DFT (r2SCAN) run on Ca3GeN3 [R-3, #148] finished: vibrational entropy (50 K) = 6.3 J/(mol K), vibrational entropy (100 K) = 31.5 J/(mol K), vibrational entropy (200 K) = 93.1 J/(mol K), vibrational entropy (298 K) = 144.9 J/(mol K), vibrational entropy (600 K) = 253.4 J/(mol K), vibrational entropy (1000 K) = 339.5 J/(mol K)
DFT (r2SCAN) run on W2CoB2 [Immm, #71] finished: vibrational entropy (50 K) = 4.5 J/(mol K), vibrational entropy (100 K) = 23.5 J/(mol K), vibrational entropy (200 K) = 66.0 J/(mol K), vibrational entropy (298 K) = 101.0 J/(mol K), vibrational entropy (600 K) = 176.5 J/(mol K), vibrational entropy (1000 K) = 237.5 J/(mol K)
r²SCAN+U run on La3YFe4O12 [Pm, #6] finished: vibrational entropy (50 K) = 26 J/(mol K), vibrational entropy (100 K) = 102 J/(mol K), vibrational entropy (200 K) = 276 J/(mol K), vibrational entropy (298 K) = 424 J/(mol K), vibrational entropy (600 K) = 734 J/(mol K), vibrational entropy (1000 K) = 980 J/(mol K)
DFT (r2SCAN) run on Sr6MgRu2O12 [C2/m] finished: vibrational entropy (50 K) = 34 J/(mol K), vibrational entropy (100 K) = 130 J/(mol K), vibrational entropy (200 K) = 328 J/(mol K), vibrational entropy (298 K) = 485 J/(mol K), vibrational entropy (600 K) = 811 J/(mol K), vibrational entropy (1000 K) = 1069 J/(mol K)
r²SCAN+rVV10 run on MgSn2Se4 [C2/m] finished: vibrational entropy (50 K) = 49.0 J/(mol K), vibrational entropy (100 K) = 121.8 J/(mol K), vibrational entropy (200 K) = 224.7 J/(mol K), vibrational entropy (298 K) = 290.5 J/(mol K), vibrational entropy (600 K) = 410.2 J/(mol K), vibrational entropy (1000 K) = 498.4 J/(mol K)
r²SCAN+rVV10 run on Ca3PI3 [I4_132, #214] finished: vibrational entropy (50 K) = 44.1 J/(mol K), vibrational entropy (100 K) = 113.4 J/(mol K), vibrational entropy (200 K) = 213.5 J/(mol K), vibrational entropy (298 K) = 278.6 J/(mol K), vibrational entropy (600 K) = 397.6 J/(mol K), vibrational entropy (1000 K) = 485.8 J/(mol K)
DFT (r2SCAN) run on 6H-BaRuO3 [P6_3/mmc, #194] finished: vibrational entropy (50 K) = 10.0 J/(mol K), vibrational entropy (100 K) = 35.0 J/(mol K), vibrational entropy (200 K) = 83.5 J/(mol K), vibrational entropy (298 K) = 121.5 J/(mol K), vibrational entropy (600 K) = 200.0 J/(mol K), vibrational entropy (1000 K) = 261.5 J/(mol K)
DFT (r2SCAN) run on YNbO4 [P2/c, #13] finished: vibrational entropy (50 K) = 4.8 J/(mol K), vibrational entropy (100 K) = 23.4 J/(mol K), vibrational entropy (200 K) = 69.0 J/(mol K), vibrational entropy (298 K) = 109.8 J/(mol K), vibrational entropy (600 K) = 198.6 J/(mol K), vibrational entropy (1000 K) = 271.2 J/(mol K)
DFT (r2SCAN) run on trigonal kalsilite (KAlSiO4) finished: vibrational entropy (50 K) = 12.6 J/(mol K), vibrational entropy (100 K) = 39.9 J/(mol K), vibrational entropy (200 K) = 90.3 J/(mol K), vibrational entropy (298 K) = 133.0 J/(mol K), vibrational entropy (600 K) = 228.2 J/(mol K), vibrational entropy (1000 K) = 310.1 J/(mol K) [observed: KAlSiO4 (kaliophilite): standard entropy 31.85 cal/(mol K) (298 K)]
r²SCAN+rVV10 run on Cs6AlSb3 [P2_1/m, #11] finished: vibrational entropy (50 K) = 150 J/(mol K), vibrational entropy (100 K) = 288 J/(mol K), vibrational entropy (200 K) = 448 J/(mol K), vibrational entropy (298 K) = 544 J/(mol K), vibrational entropy (600 K) = 717 J/(mol K), vibrational entropy (1000 K) = 844 J/(mol K)
r²SCAN+U run on NiMnTi2O6 [R3, #146] finished: vibrational entropy (50 K) = 6 J/(mol K), vibrational entropy (100 K) = 31 J/(mol K), vibrational entropy (200 K) = 104 J/(mol K), vibrational entropy (298 K) = 172 J/(mol K), vibrational entropy (600 K) = 321 J/(mol K), vibrational entropy (1000 K) = 442 J/(mol K)
DFT (r2SCAN) run on Sc3MgRu2 [P4/mmm, #123] finished: vibrational entropy (50 K) = 11.4 J/(mol K), vibrational entropy (100 K) = 51.6 J/(mol K), vibrational entropy (200 K) = 127.8 J/(mol K), vibrational entropy (298 K) = 181.8 J/(mol K), vibrational entropy (600 K) = 282.6 J/(mol K), vibrational entropy (1000 K) = 358.2 J/(mol K)
r²SCAN+rVV10 run on RbNa2Au3As2 [R-3m] finished: vibrational entropy (50 K) = 74.4 J/(mol K), vibrational entropy (100 K) = 168.0 J/(mol K), vibrational entropy (200 K) = 290.4 J/(mol K), vibrational entropy (298 K) = 366.4 J/(mol K), vibrational entropy (600 K) = 504.0 J/(mol K), vibrational entropy (1000 K) = 605.6 J/(mol K)
DFT (r2SCAN) run on SrCu(OH)4·H2O [P2/c] finished: vibrational entropy (50 K) = 17 J/(mol K), vibrational entropy (100 K) = 57 J/(mol K), vibrational entropy (200 K) = 138 J/(mol K), vibrational entropy (298 K) = 205 J/(mol K), vibrational entropy (600 K) = 356 J/(mol K), vibrational entropy (1000 K) = 486 J/(mol K)
DFT (r2SCAN) run on CsNbF6 [R-3, #148] finished: vibrational entropy (50 K) = 52.8 J/(mol K), vibrational entropy (100 K) = 114.4 J/(mol K), vibrational entropy (200 K) = 203.2 J/(mol K), vibrational entropy (298 K) = 266.4 J/(mol K), vibrational entropy (600 K) = 392.8 J/(mol K), vibrational entropy (1000 K) = 492.0 J/(mol K)
DFT (r2SCAN) run on Gd2Zr2O7 [Fd-3m, #227] finished: vibrational entropy (50 K) = 25 J/(mol K), vibrational entropy (100 K) = 75 J/(mol K), vibrational entropy (200 K) = 173 J/(mol K), vibrational entropy (298 K) = 253 J/(mol K), vibrational entropy (600 K) = 422 J/(mol K), vibrational entropy (1000 K) = 557 J/(mol K)